First-principles data

compound & space group & system & method & remark & result \\
\hline
GeS2 & I-42d & Cl on S's site & r2SCAN with HSE06 band edges & - & zero phonon line (hole capture at charge 0) 2.10 eV; relaxation energy (hole capture at charge 0) 1.01 eV; mean phonon energy (hole capture at charge 0) 22 meV; lower bound on the Huang Rhys factor (hole capture at charge 0) 45.7; classical barrier to nonradiative capture (hole capture at charge 0) 0.30 eV; emission peak if radiative (hole capture at charge 0) 1.09 eV \\
BaGaSnH & P3m1 & - & r2SCAN+SOC & The undoped crystal's own electrons and holes change the coefficient by 10 μV/K or more up to 10¹⁸ per cm³ at 600 K and up to 10¹⁹ at 900 K, and the second set's often at heavier doping and lower temperature too. Those values hang on the gap, and on giving electrons and holes the same relaxation time. r2SCAN usually makes a gap too narrow. HSE06 gives these bands a gap of 0.69 eV & undoped conductivity over relaxation time (300 K) 0.00019 ×10¹⁸ per Ω m s; undoped conductivity over relaxation time (600 K) 0.032 ×10¹⁸ per Ω m s; undoped conductivity over relaxation time (900 K) 0.28 ×10¹⁸ per Ω m s \\
Cmcm TiSi2(010) on P213 RuGe(100) & - & - & r2SCAN+rVV10 with HSE06 band edges & this method failed a lab check: a barrier's change between two metals on one substrate & electron barrier 0.346 eV; hole barrier 0.204 eV \\
Ge1 S3 Sc4 & I4/mmm, #139 & - & r2SCAN with the coupling to phonons & - & Sommerfeld coefficient γ in r2SCAN, with any correction for spin-orbit coupling 9.09 mJ/(mol K²) \\
Li4Sr2CaSb4 & Immm & - & HSE06 & - & calculated band gap with spin-orbit coupling 0.00 eV \\
a-(HfO$_2$)$_{0.468}$(La$_2$O$_3$)$_{0.213}$(Al$_2$O$_3$)$_{0.206}$(SiO$_2$)$_{0.113}$ & - & - & r2SCAN+rVV10 & a learned potential made the glass; this method failed its lab check; its conductivities tend to be low & Allen-Feldman thermal conductivity (100 K) 0.369 W/(m K); Allen-Feldman thermal conductivity (150 K) 0.510 W/(m K); Allen-Feldman thermal conductivity (200 K) 0.614 W/(m K); Allen-Feldman thermal conductivity (250 K) 0.689 W/(m K); Allen-Feldman thermal conductivity (400 K) 0.810 W/(m K); Allen-Feldman thermal conductivity (500 K) 0.847 W/(m K) \\
Cl1 O4 Pr1 S1(010) surface & P2$_1$/c, #14 & outermost layer Pr, subsurface O & r²SCAN & - & outer atoms move out from slab middle (Pr) -0.50 Å \\
Np1 S8 Tl3 U3 & R$\bar{3}$m, #166 & - & r2SCAN+rVV10 & - & volume 28 Å³ per atom \\